1. Ga₂S₂Te [I4₁md, #109]: GGA-PBEsol unit cell volume 509.1 Å³, number of formula units Z 4, volume per atom 25.45 Å³
2. Rb6Au4BrCl [I4/mmm]: PET-OMat-S (machine-learned potential) unit cell volume (24 atoms) 870.6 Å³, volume per atom 36.28 Å³
3. InGa2PSb2 [I-4m2]: MACE-MPA-0 (machine-learned potential) unit cell volume (Z = 2) 339.0 Å³, volume per atom 28.25 Å³
4. CdGeIn₂O₆ [P-6m2, #187]: r²SCAN unit cell volume 130.4 Å³, number of atoms in the cell 10
5. Ni7Pt2 [P-31m]: EAM (force field) unit cell volume (9 atoms) 103.3 Å³
6. Mg2Hg4TeSSe4 [C2/m]: PET-MAD-S 1.6 (machine-learned potential) unit cell volume 561.7 Å³, number of atoms in the cell 24
7. Ni₂Sr₁₃Zn₄ [Immm, #71]: r²SCAN unit cell volume (38 atoms) 1529 Å³, volume per atom 40.24 Å³
8. Bi₂S₄Zr [R-3m, #166]: r2SCAN+rVV10 unit cell volume (hexagonal axes) 503.4 Å³, number of formula units Z 3
9. PtSn₄ [Ccce, #68]: rev-vdW-DF2 unit cell volume (Z = 4) 483.8 Å³, volume per atom 24.19 Å³
10. CoIn₅Na [P4/mmm, #123]: r²SCAN unit cell volume (7 atoms) 155.4 Å³
11. W3S2Te4 [P-6m2]: r2SCAN+rVV10 unit cell volume (9 atoms) 213.1 Å³
12. Bi₂Zn₃ [Pn-3m, #224]: PW91 unit cell volume 280.3 Å³, number of atoms in the cell 10